Calculated properties

r2SCAN+D4 gives a nanosheet of SrTl2O2 (R-3m) (layer count 1) a cleavage energy of 0.28 J/m2. rVV10 predicts that a sheet of FeGeOSe (Pca21) (2 layers) (remark: not the ground state; doubtful: the cells may differ in a second way, such as a distortion that only some of them made, so their differences needn't come from the stated change) has a cleavage energy of 0.31 J/m2. rev-vdW-DF2 gives a nanosheet of WSnS4 (C2/m) (layer count 1) (remark: doubtful) a cleavage energy of 0.35 J/m2. rVV10 predicts that a nanosheet of plumbous oxide (P63mc) (layer count 1) has a cleavage energy of 0.38 J/m2.